Calculated properties

## Au3 Mn1 Zn4 (I4/mmm, no. 139)
r2SCAN meta-GGA results
width of the hyperbolic region: 0.00 eV
average interband dielectric loss factor ε″ over the 800–2500 nm band: 22

## Ag1 Ba1 Ga2 (R-3m, no. 166)
r2SCAN meta-GGA results
width of the hyperbolic region: 0.00 eV
average interband dielectric loss factor ε″ over the 800–2500 nm band: 22

## Hg3 Sn3 Th2 (Pmmm, no. 47)
r2SCAN meta-GGA results
width of the hyperbolic region: 0.00 eV
average interband dielectric loss factor ε″ over the 800–2500 nm band: 52

## In1 La2 Y1 (P4/mmm, no. 123)
r2SCAN meta-GGA results
width of the hyperbolic region: 0.00 eV
average interband dielectric loss factor ε″ over the 800–2500 nm band: 44

## Al4 Ba1 Sr2 (Immm, no. 71)
r2SCAN meta-GGA results
width of the hyperbolic region: 0.00 eV
average interband dielectric loss factor ε″ over the 800–2500 nm band: 22

## Ba1 Cu2 Ga2 (C2/c, no. 15)
r2SCAN meta-GGA results
width of the hyperbolic region: 0.00 eV
average interband dielectric loss factor ε″ over the 800–2500 nm band: 33

## Pd7SnSb2Te2 (I4/mmm)
r2SCAN meta-GGA results
width of the hyperbolic region: 0.24 eV
average interband dielectric loss factor ε″ over the 800–2500 nm band: 45

## Ba3 Ge4 In4 (Immm, no. 71)
r2SCAN meta-GGA results
width of the hyperbolic region: 0.00 eV
average interband dielectric loss factor ε″ over the 800–2500 nm band: 34

## Mo1 Ta4 Ti1 (C2/m, no. 12)
r2SCAN meta-GGA results
width of the hyperbolic region: 0.00 eV
average interband dielectric loss factor ε″ over the 800–2500 nm band: 34

## In2 La2 Pd3 Rh1 (P3m1, no. 156)
r2SCAN meta-GGA results
width of the hyperbolic region: 0.00 eV
average interband dielectric loss factor ε″ over the 800–2500 nm band: 33

## Al3 Pt2 Sr1 (C2/m, no. 12)
r2SCAN meta-GGA results
width of the hyperbolic region: 0.00 eV
average interband dielectric loss factor ε″ over the 800–2500 nm band: 51

## Mg9 Pd3 Y1 (C2/m, no. 12)
r2SCAN meta-GGA results
width of the hyperbolic region: 0.00 eV
average interband dielectric loss factor ε″ over the 800–2500 nm band: 52

## Ag1 Au4 Ta1 (P4/mmm, no. 123)
r2SCAN meta-GGA results
width of the hyperbolic region: 0.00 eV
average interband dielectric loss factor ε″ over the 800–2500 nm band: 46

## La6 P2 Se1 Te3 (C2/m, no. 12)
r2SCAN+rVV10 results
width of the hyperbolic region: 0.00 eV
average interband dielectric loss factor ε″ over the 800–2500 nm band: 12

## BaAuZn (Immm)
r2SCAN meta-GGA results
width of the hyperbolic region: 0.00 eV
average interband dielectric loss factor ε″ over the 800–2500 nm band: 28

## Cu5 Ge3 Sr2 (Ibam, no. 72)
r2SCAN meta-GGA results
width of the hyperbolic region: 0.00 eV
average interband dielectric loss factor ε″ over the 800–2500 nm band: 42

## Hf1 Ni2 Sb2 Sc1 (I-42d, no. 122)
r2SCAN meta-GGA results
width of the hyperbolic region: 0.00 eV
average interband dielectric loss factor ε″ over the 800–2500 nm band: 1.6

## In1 S2 Zr1 (P-3m1, no. 164)
r2SCAN meta-GGA results
width of the hyperbolic region: 0.00 eV
average interband dielectric loss factor ε″ over the 800–2500 nm band: 12

## Mo1 Ta1 Ti1 (Cm, no. 8)
r2SCAN meta-GGA results
width of the hyperbolic region: 0.00 eV
average interband dielectric loss factor ε″ over the 800–2500 nm band: 56

## Ag5 In5 Mg2 (Pmmm, no. 47)
r2SCAN meta-GGA results
width of the hyperbolic region: 0.00 eV
average interband dielectric loss factor ε″ over the 800–2500 nm band: 49

## Ca3 Cu1 In3 Sn2 (P-62m, no. 189)
r2SCAN meta-GGA results
width of the hyperbolic region: 0.01 eV
average interband dielectric loss factor ε″ over the 800–2500 nm band: 33

## Hf1 Sc2 Zn6 (P6/mmm, no. 191)
r2SCAN meta-GGA results
width of the hyperbolic region: 0.00 eV
average interband dielectric loss factor ε″ over the 800–2500 nm band: 25

## Au3 La5 (P6<sub>3</sub>/mcm, no. 193)
r2SCAN meta-GGA results
width of the hyperbolic region: 0.00 eV
average interband dielectric loss factor ε″ over the 800–2500 nm band: 48

## Au1 Co1 Zr2 (P4/mmm, no. 123)
r2SCAN meta-GGA results
width of the hyperbolic region: 0.00 eV
average interband dielectric loss factor ε″ over the 800–2500 nm band: 42

## In4SnBi (Pmma)
r2SCAN meta-GGA results
width of the hyperbolic region: 0.00 eV
average interband dielectric loss factor ε″ over the 800–2500 nm band: 77

## Ag1 Al7 (Fmmm, no. 69)
r2SCAN meta-GGA results
width of the hyperbolic region: 0.00 eV
average interband dielectric loss factor ε″ over the 800–2500 nm band: 76

## Ag1 Ge4 Pt2 (C2/m, no. 12)
r2SCAN meta-GGA results
width of the hyperbolic region: 0.00 eV
average interband dielectric loss factor ε″ over the 800–2500 nm band: 44

## Nb12PdGa3 (Pmmm)
r2SCAN meta-GGA results
width of the hyperbolic region: 0.00 eV
average interband dielectric loss factor ε″ over the 800–2500 nm band: 61

## C1 Mg2 Y3 (Cmmm, no. 65)
r2SCAN meta-GGA results
width of the hyperbolic region: 0.00 eV
average interband dielectric loss factor ε″ over the 800–2500 nm band: 28

## Cu9 La2 Mg3 (C222, no. 21)
r2SCAN meta-GGA results
width of the hyperbolic region: 0.00 eV
average interband dielectric loss factor ε″ over the 800–2500 nm band: 47

## Ca1 Cu1 Ge2 Rh1 (I-4m2, no. 119)
r2SCAN meta-GGA results
width of the hyperbolic region: 0.00 eV
average interband dielectric loss factor ε″ over the 800–2500 nm band: 30

## As1 Sc5 Te5 (C2/m, no. 12)
r2SCAN+rVV10 results
width of the hyperbolic region: 0.00 eV
average interband dielectric loss factor ε″ over the 800–2500 nm band: 6.1